ScTaTi2P2 (space group I4mm) | r²SCAN | volume: 16 Å³/atom
trigonal ScGaAl<sub>2</sub>O<sub>6</sub> (space group P-3m1), +1.5% uniaxial strain along [0001] | PET-OMat-S (machine-learned potential) | volume: 10 Å³/atom
triclinic C<sub>10</sub>H<sub>13</sub>NO<sub>5</sub> (space group P-1) | r2SCAN+rVV10 | volume: 9 Å³/atom
Ti4Ru5Ga (space group P4/mmm) | r²SCAN | volume: 14 Å³/atom
tetragonal Rb<sub>5</sub>RhSeO<sub>2</sub> (space group P4/mmm) | BEEF-vdW | volume: 35 Å³/atom
tetragonal FeNi<sub>6</sub>As (space group P4/mmm) | r²SCAN | volume: 11 Å³/atom
orthorhombic CsRbC<sub>2</sub>O<sub>4</sub> (space group Pnma) | r2SCAN+rVV10 | volume: 17 Å³/atom
monoclinic Sr<sub>4</sub>Pt<sub>2</sub>Ga<sub>3</sub> (space group C2/m) | r²SCAN | volume: 27 Å³/atom
tetragonal tristrontium aluminate (space group I4/mmm) | r²SCAN | volume: 13 Å³/atom
monoclinic ZnBr<sub>3</sub> (space group C2) | PET-OMAD-S (machine-learned potential) | volume: 33 Å³/atom
Ba8Rh3RuO16 (space group I4/mmm) | r²SCAN | volume: 15 Å³/atom
orthorhombic Mn<sub>3</sub>CoRu<sub>2</sub>As<sub>3</sub> (space group Amm2) | r²SCAN | volume: 14 Å³/atom
rhombohedral HfNbC<sub>2</sub> (space group R-3m) | r²SCAN | volume: 12 Å³/atom
rhombohedral MgGe(BO<sub>3</sub>)<sub>2</sub> (space group R-3) | HSE | volume: 9 Å³/atom
cubic Nb<sub>3</sub>Cr<sub>3</sub>N (space group Fd-3m) | r²SCAN | volume: 13 Å³/atom
trigonal HfSnPtSe<sub>6</sub> (space group P3m1) | r2SCAN+D3(BJ) | volume: 24 Å³/atom